Calculations on C13H17NO2Se (P-1) with r2SCAN+rVV10 yield an energy above the convex hull of 154 meV per atom, an atomisation energy per atom of 4.68 eV/atom and a density of 1.54 g cm⁻³.
Calculations on Cl2 O2 Pd1 (P-1) with r2SCAN+rVV10 yield an energy above the convex hull of 50 meV per atom, an atomisation energy per atom of 2.98 eV/atom and a density of 3.40 g cm⁻³.
With DFT (r2SCAN), we obtain for SrSnSiO5 (C2/c) an energy above the convex hull of 7 meV per atom, an atomisation energy per atom of 5.73 eV/atom, a density of 5.05 g cm⁻³ and a formation energy with SOC of -2.735 eV/atom.
Calculations on Sc2Te3 (R-3) with r2SCAN+rVV10 yield an energy above the convex hull of 0.0 meV per atom, an atomisation energy per atom of 4.63 eV/atom, a density of 5.24 g cm⁻³ and a formation energy with SOC of -1.433 eV/atom. Experiment gives Sc2Te3 (phase not stated) a cohesive energy of 4.38 eV per atom (heats of formation) and a density of 5.29 g/cm³.
With r2SCAN+rVV10, we obtain for C14H18N4O2 (P-1) an energy above the convex hull of 245 meV per atom, an atomisation energy per atom of 4.70 eV/atom and a density of 1.39 g cm⁻³.
With DFT (r2SCAN), we obtain for Cl5 Gd4 N1 (C2/m) an energy above the convex hull of 32 meV per atom, an atomisation energy per atom of 4.87 eV/atom and a density of 5.81 g cm⁻³.
Calculations on C9H9CuIN3 (P-1) with r2SCAN+rVV10 yield an energy above the convex hull of 214 meV per atom, an atomisation energy per atom of 4.82 eV/atom, a density of 2.31 g cm⁻³ and a formation energy with SOC of -0.023 eV/atom.
With DFT (r2SCAN), we obtain for K3EuSi3O8(OH)2 (Pnma) an energy above the convex hull of 0.0 meV per atom, an atomisation energy per atom of 5.31 eV/atom and a density of 3.21 g cm⁻³.
With r2SCAN+rVV10, we obtain for RbKPaBr6 (P-31c) an energy above the convex hull of 43 meV per atom, an atomisation energy per atom of 3.79 eV/atom, a density of 3.79 g cm⁻³ and a formation energy with SOC of -1.838 eV/atom.
With r2SCAN+rVV10, we obtain for C28H16N10NiS4 (I-4) an energy above the convex hull of 268 meV per atom, an atomisation energy per atom of 5.30 eV/atom and a density of 1.68 g cm⁻³.
Calculations on Cl6 Mn2 Ni1 (C2/m) with r2SCAN+U+rVV10 yield an energy above the convex hull of 10 meV per atom and a density of 3.22 g cm⁻³.
Calculations on C10H12CuN6S2 (P21/c) with r2SCAN+rVV10 yield an energy above the convex hull of 213 meV per atom, an atomisation energy per atom of 4.66 eV/atom and a density of 1.74 g cm⁻³.
With r2SCAN+rVV10, we obtain for C11H12O7S (P21/m) an energy above the convex hull of 168 meV per atom, an atomisation energy per atom of 4.90 eV/atom and a density of 1.63 g cm⁻³.
Calculations on Er1 Se4 Sm1 Tl2 (P2/m) with r2SCAN+rVV10 (remark: 4f levels left out) yield an energy above the convex hull of 3 meV per atom, a density of 7.53 g cm⁻³ and a formation energy with SOC of -1.562 eV/atom.
Calculations on F5 Mo1 Na1 O1 Rb2 (Fmm2) with r2SCAN+U yield an energy above the convex hull of 48 meV per atom and a density of 4.20 g cm⁻³.
With r2SCAN+rVV10, we obtain for Cs1 Nb1 O4 Tl2 (Pmn21) an energy above the convex hull of 70 meV per atom, an atomisation energy per atom of 4.88 eV/atom, a density of 6.21 g cm⁻³ and a formation energy with SOC of -1.884 eV/atom.